At the r²SCAN level, Ga3 Ta2 [C2/m] shows a bare Drude plasma energy of 4.29 eV, a minimum unscreened plasma energy over polarizations of 3.43 eV, an energy of the lowest plasmon mode of 18.64 eV, a total solar absorptance of an opaque surface of 46 %, a daylight transmission at 10 nm thickness of 22 % and a spectral extent of optical hyperbolicity of 0.00 eV.
According to r²SCAN, Zr2Ni3Si [R-3m] has a bare Drude plasma energy of 3.24 eV, a minimum unscreened plasma energy over polarizations of 2.96 eV, an energy of the lowest plasmon mode of 17.05 eV, a localized surface plasmon resonance quality factor −ε<sub>1</sub>/ε<sub>2</sub> at 633 nm of 0.24, a total solar absorptance of an opaque surface of 40 % and a daylight transmission at 10 nm thickness of 24 %.